Calculated properties

| compound | space group | method | m_e* along b [m0] | electron effective mass along a [m0] |
|---|---|---|---|---|
| Cr2P4O13 | P21/c | r2SCAN+U | 2.7 | 3.9 |